* MnPTe3 in C2/m: SCAN (remark: another spin order may be lower) magnetic moment per formula unit 4.01 μB
* CdFeF5 in C2/c: r2SCAN+U net moment 0.00 μB/formula unit
* Ca2Bi in I4/mmm: r2SCAN+rVV10 magnetic moment 0.00 μB/formula unit
* Cs2NaVCl6 in Fm-3m: r2SCAN magnetic moment per formula unit 2.0 μB
* PbV4O9 in P4/n: r2SCAN+U magnetic moment 0.00 μB/formula unit
* OsBe2 in P-62m: r2SCAN magnetic moment 0.00 μB/formula unit
* ScTiZnAl in I-4m2: r2SCAN total magnetic moment 0.00 μB per formula unit
* FeRh2As in I4/mmm: r2SCAN magnetic moment 4.11 μB per formula unit
* Cu8Zn15Te6 in P-4m2: LDA magnetic moment per formula unit 0.00 μB
* CrPSe4 in C2/m: HSE06 (remark: other calculations of this phase find no net moment) magnetic moment per formula unit 2.67 μB
* TlAuSe in Cmcm: PBE total magnetic moment 0.00 μB per formula unit
* TlBiO2 in Pmm2: HSE06 total spin moment 0.00 μB per formula unit
* Ru3Ir3Co in R3m: PBEsol (remark: another spin order may be lower) net magnetic moment 1.58 μB per formula unit
* Ni2ZrSb in P63/mmc: r2SCAN magnetic moment 0.00 μB per formula unit
* VSSe in P63mc: LDA total spin moment per formula unit 0.00 μB
* Fe4Ir2GaAs in P-4m2: PBE net moment per formula unit 10.22 μB
* KTiF2Cl2 in P4/mmm: PBEsol (remark: another spin order may be lower) net magnetisation per formula unit 1.00 μB
* CoPtBe2 in Fm-3m: r2SCAN total spin moment 0.00 μB per formula unit
* LaMnCoGe2 in I-4m2: HSE06 (remark: other calculations of this phase find no net moment) net moment per formula unit 6.0 μB
* Sc4MgIn3 in Pmma: r2SCAN magnetic moment per formula unit 0.00 μB
* LaPdTe in P63/mmc: PBE magnetic moment 0.00 μB per formula unit
* K2CoSe2O6 in C2/m: r2SCAN magnetic moment 0.00 μB per formula unit
* SrCaN in R-3m: optB86b-vdW magnetic moment 0.00 μB per formula unit
* TmBiO3 in R3c: PBE0 (remark: 4f moments left out) net moment 0.00 μB/formula unit